Calculated properties

Crystal & Space group & Functional & Remark & Bulk/shear modulus ratio & Compressional wave velocity [km/s] & Shear wave velocity [km/s] & Average sound velocity [km/s] & Debye temperature θ$_D$ [K] & Minimum phonon thermal conductivity [W/(m K)] \\
\hline
orthorhombic perovskite SrTcO$_3$ & Pnma, No. 62 & DFT (r2SCAN) & - & 2.34 & 6.85 & 3.57 & 4.00 & 515 & 1.5 \\
C$_{12}$H$_{10}$ClFN$_2$O$_2$ & P-1, No. 2 & r2SCAN+rVV10 & - & 2.68 & 3.41 & 1.70 & 1.91 & 264 & 0.82 \\
C$_{32}$H$_{20}$Cu$_2$Mo$_4$N$_4$O$_{17}$ & P-1, No. 2 & r2SCAN+rVV10 & - & 2.56 & 3.56 & 1.81 & 2.02 & 275 & 0.83 \\
Ir7 Y3 Zn2 & R-3m, No. 166 & DFT (r2SCAN) & metallic, and in good metals electrons carry most of the heat & 2.59 & 4.68 & 2.36 & 2.65 & 305 & 0.78 \\